Computed values

Q: What does r2SCAN + spin-orbit coupling give for NbFe9Al2 in P4/mmm?
A: The Nb orbital moment for magnetization along the c axis is -0.019 μB and the m_orb(Nb) for M ∥ a is -0.026 μB.